DFT results

- Ti4CuAg (P4/mmm): AM05 unit-cell volume (Z = 1) 94.34 Å³
- BaLa4Co5O15 (P-1): r²SCAN+U unit-cell volume 591.0 Å³, number of formula units Z 2
- Zr4PdPt3Ge4 (P-43m): DFT-HSE06 unit-cell volume 231.8 Å³, number of formula units Z 1
- Mo3S2Se4 (P3m1): rev-vdW-DF2 unit-cell volume 181.8 Å³, number of formula units Z 1
- silicon tetrabromide (P-43m): r²SCAN+D3(BJ) (remark: doubtful) unit-cell volume (5 atoms) 176.9 Å³, volume per atom 35.39 Å³
- ordered Ge0.75Si0.25 (R3m): revTPSS unit-cell volume (hexagonal axes, 12 atoms) 268.1 Å³
- Gd2SeP (R-3m): DFT-PBEsol unit-cell volume (hexagonal axes, 12 atoms) 279.2 Å³
- Sc2Ir12Ge7 (P-6): DFT-r2SCAN unit-cell volume 325.7 Å³, number of atoms in the cell 21
- AlVRe2 (F-43m): PET-OMAD-S (machine-learned potential) unit-cell volume 223.3 Å³, number of formula units Z 4
- Zr2PtSi2 (Immm): DFT-r2SCAN unit-cell volume (10 atoms) 169.2 Å³, volume per atom 16.92 Å³
- AuIrO2 (P63/mmc): DFT-PBEsol unit-cell volume (Z = 2) 103.7 Å³
- CoMnCS (Pmn21): MACE-MPA-0 (machine-learned potential) (remark: doubtful: it relaxed to a cell whose proportions differ from the given one's by over 8%) unit-cell volume (Z = 2) 88.69 Å³
- NbRhCo2 (P4/mmm): PET-OMAD-S (machine-learned potential) unit-cell volume 50.06 Å³, number of formula units Z 1
- Mg2ZnCdS3Se (P4/mmm): DFT-PBEsol unit-cell volume (8 atoms) 147.7 Å³, volume per atom 18.46 Å³
- LiBeAs (P4/nmm): rev-vdW-DF2 unit-cell volume 85.98 Å³, number of atoms in the cell 6
- RbAgAl2S4 (I-4): r²SCAN+rVV10 unit-cell volume (16 atoms) 368.6 Å³
- AgCuGa2Te3S (Cm): DFT-PBEsol unit-cell volume (16 atoms) 413.5 Å³
- Hg4Sn3PbS4 (P3m1): DFT-PBEsol unit-cell volume 303.9 Å³, number of atoms in the cell 12
- Eu2Ir3Al9 (Cmcm): PBE+U unit-cell volume 983.4 Å³, number of formula units Z 4
- discandium carbide (R-3m): DFT-PBE unit-cell volume (hexagonal axes, 9 atoms) 160.2 Å³
- zinc-blende SiGe (F-43m): GFN1-xTB (tight binding) unit-cell volume 185.1 Å³, number of formula units Z 4
- Au5Sn (R32): CHGNet 0.3.0 (machine-learned potential) unit-cell volume (hexagonal axes, 18 atoms) 343.6 Å³
- SrBeScF7 (P21/m): DFT-r2SCAN unit-cell volume (Z = 2) 321.2 Å³
- Ti2PtAl3 (Cmmm): DFT-PBEsol unit-cell volume 181.9 Å³, number of formula units Z 2